| Compound | Space group | Method | E$_{F}$ − E$_{V}$ at the p-type doping limit [eV] | Depth of the n-type pinning level below the bottom of the conduction band [eV] | min(n-type doping limit below CBM, p-type doping limit above VBM) [eV] |
|---|---|---|---|---|---|
| tetragonal CuGa$_{5}$S$_{8}$ | P$\bar{4}$2m | the study of doping limits (r2SCAN+rVV10, against HSE06's band edges) | 0.40 | 0.76 | 0.40 |